We ran r2SCAN+rVV10 on Ag3 Br12 Ca4 Cs1 (Im-3) and found that its heat of formation is -1.70 eV atom⁻¹.
When Ca2 Mn1 O6 Ti1 (P2₁/c) is calculated with r²SCAN, the heat of formation is -3.05 eV atom⁻¹.